## NaLiCr2Se4 (space group Imma)
DFT-r2SCAN results
Curie temp.: 167 K
mean-field critical temperature: 292 K
TCW: 292 K
magnon energy bandwidth: 79 meV
spin-wave stiffness: 71 meV Å²
exchange stiffness coefficient: 1.1 pJ/m

## Tl3Pu2TiS6 (space group C2/m)
DFT-r2SCAN results
cell volume per atom: 25 Å³/atom

## R-3m RbTmS2(10-14) on P42/mnm ZnF2(101), fit 2
r2SCAN+rVV10 with HSE06 band edges results
remark: 4f levels left out
band offset VBM(RbTmS2) − VBM(ZnF2): 3.89 eV
band offset CBM(RbTmS2) − CBM(ZnF2): 0.920 eV

## LiHFeAsO5 (space group P-1), Pb dopant on a Li site (Pb_Li), 1/4 substitution
r2SCAN+rVV10 results
remark: not the ground state
total magnetization of the cell: 19 μB
highest spin magnetic moment among all atomic sites: 4.050 μB

## largely disordered MoSr gate electrode on amorphous ZrO2, with 2 interfacial O atoms per nm²
r2SCAN with HSE06 band edges results
remark: a learned potential made the glass; doubtful
barrier height ΦBp: 4.379 eV

## PbBiCu4FeS6 (space group Pmc21)
DFT-r2SCAN results
electric field gradient Vzz at Pb: 5.35 ×10²¹ V/m²
quadrupole asymmetry parameter for lead: 0.16
electric field gradient Vzz at Bi: -22.9 ×10²¹ V/m²
quadrupole asymmetry parameter for bismuth: 0.14
Bi quadrupolar coupling magnitude: 234 MHz
maximum bismuth nuclear quadrupole resonance (NQR) frequency: 38.9 MHz

## ordered Ba0.1Sr0.4Ca0.5 (space group P4/mmm)
DFT-r2SCAN results
quadrupole asymmetry parameter for barium: 0.00

## InAs0.125Sb0.875/InSb on InSb(110)
HSE06 + SOC results
remark: a layer has next to no gap
band offset CBM(InSb) − CBM(InAs0.125Sb0.875): 0.228 eV
band offset VBM(InAs0.125Sb0.875) − VBM(InSb): -0.023 eV
calculated energy gap of InAs0.125Sb0.875: -0.127 eV
calculated energy gap of InSb: 0.077 eV

## KLi2F3 (space group I4/mmm), (100) surface, 7.5 Å film
N12-SX results
surface ionization potential: 8.6 eV

## Mg2Ag3Zn3 (space group Pmmm)
DFT-r2SCAN results
reflectance (λ = 450 nm): 72 %
reflectance (λ = 550 nm): 78 %
reflectance (λ = 633 nm): 79 %
reflectance (λ = 650 nm): 78 %

## Au8Ga3 (space group Cmmm)
DFT-r2SCAN results
interband ε2 at 0.5 eV: 139
interband ε2 at 0.75 eV: 70
interband ε2 at 1 eV: 34
interband ε2 at 1.25 eV: 23
interband ε2 at 1.5 eV: 17
interband ε2 at 2 eV: 9.1

## Nd2MgGe2 (space group P4/mbm)
DFT-r2SCAN results
reflectance (λ = 450 nm): 48 %
reflectance (λ = 550 nm): 48 %
reflectance (λ = 633 nm): 47 %
reflectance (λ = 650 nm): 47 %

## VRh6Pt5 (space group Cmmm)
DFT-r2SCAN results
unscreened Drude plasma energy: 5.33 eV
smallest principal Drude plasma energy ħω_p: 4.81 eV
plasmonic quality factor −ε1/ε2 at 633 nm: 0.88
solar absorptance of an opaque sample: 20 %
daylight transmittance of a 10 nm film: 11 %
hyperbolic window width: 0.00 eV

## Sr4PtAu (space group P4/mmm)
DFT-r2SCAN results
reflectance (λ = 450 nm): 51 %
reflectance (λ = 550 nm): 78 %
reflectance (λ = 633 nm): 69 %
reflectance (λ = 650 nm): 68 %

## Cu2TiO5 (space group P63/mmc)
DFT-r2SCAN results
formation energy per atom: -1.3 eV per atom

## BaAl(BO3)F2 (space group P-62c)
DFT-r2SCAN results
ε∞: 2.67
ionic permittivity: 6.23
refractive index (RI): 1.63
n_max − n_min: 0.038
sub-bandgap reflectance: 0.058
electronic part of the polarisability (αel): 8.27 Å³ per formula unit

## BiCuMo2O8 (space group P1)
DFT-r2SCAN results
remark: signs depend on the cell's orientation
piezo coefficient d21: 0.1 pC/N
piezo coefficient d22: 2.6 pC/N
piezo coefficient d23: -9.4 pC/N
piezo coefficient d24: -5.4 pC/N
piezo coefficient d25: -8.8 pC/N
piezo coefficient d26: -7.3 pC/N

## BaGaAlO4 (space group C2)
DFT-r2SCAN results
ε∞: 3.03
ionic permittivity: 8.27
refractive index (RI): 1.74
n_max − n_min: 0.032
sub-bandgap reflectance: 0.073
electronic part of the polarisability (αel): 10.4 Å³ per formula unit

## ZrTaZn4 (space group F-43m)
DFT-r2SCAN results
Zr spin moment magnitude (with SOC): 0.33 μB
Ta spin moment magnitude (with SOC): 0.62 μB

## AgFeV2O7 (space group P-1)
r2SCAN+U results
electric field gradient Vzz at Ag: -11.0 ×10²¹ V/m²
quadrupole asymmetry parameter for silver: 0.37
electric field gradient Vzz at Fe: 0.62 ×10²¹ V/m²
quadrupole asymmetry parameter for iron: 0.57

## ScZrTaO6 (space group P42nm), holes
r2SCAN + SOC results
S at carrier concentration 1e+18 cm⁻³ and T = 600 K: 671 uV/K
S at carrier concentration 1e+19 cm⁻³ and T = 600 K: 473 uV/K
S at carrier concentration 1e+20 cm⁻³ and T = 600 K: 278 uV/K
S at carrier concentration 1e+21 cm⁻³ and T = 600 K: 107 uV/K

## ScAl5N6 (space group P3m1)
optB88-vdW results
CBM effective mass: 1.00 m_e

## rock-salt YSe (space group Fm-3m)
SOGGA results
DOS within ~0.2 eV of EF: 0.483 states/eV per atom
avg. Fermi velocity vF: 8.624 10⁵ m/s

## AgMg2GeSe4 (space group I-42m)
DFT-HSE06 results
max abs(m) in Ge atomic spheres: 0.15 μB
max abs(m) in Se atomic spheres: 0.11 μB

## Ti5MoZn2 (space group I4/mmm)
DFT-r2SCAN results
interband ε2 at 3 eV: 16
interband ε2 at 5 eV: 7.9

## ZnCrO4 (space group Cmcm)
DFT-r2SCAN results
convex hull distance ΔE_hull: 0.0 meV atom⁻¹
cohesive energy Ec: 4.49 eV per atom
ρ_calc: 4.21 g/cc

## LiTi3C2O2 (0001) surface (space group R-3m)
DFT-r2SCAN results
vacuum work function: 1.4 eV

## Ga5Al7 (space group C2/m)
DFT-r2SCAN results
formation energy per atom: 0.1 eV per atom

## monoclinic SrBi2O4 (100)/cubic MgS (100) stack
r2SCAN+rVV10 results
work of separation per unit area: 0.328 J m⁻²
shortest interfacial contact distance: 2.11 Å
interface dipole potential: -1.21 eV

## AgSbTe (space group Pnma)
r2SCAN+rVV10 results
formation energy per atom: 0.0 eV per atom

## Y6CN2 (space group C2/m)
r2SCAN+rVV10 results
product of resistivity and electron mean free path along the least favourable axis: 62.9 ×10⁻¹⁶ Ω m²

## powellite (CaMoO4), (001) in-plane biaxial strain of -1%
DFT-r2SCAN results
lowest q = 0 optical phonon frequency ν_opt (minus sign if imaginary): 108.8 cm-1
average high-frequency dielectric constant: 3.775
direction-averaged n(0): 1.943
birefringence (ne − no): 0.007
measured: unstrained CaMoO4 (powellite, I41/a): refractive index 1.97 (at 589 nm, single listed index), size of the birefringence 0.011 (at 589 nm)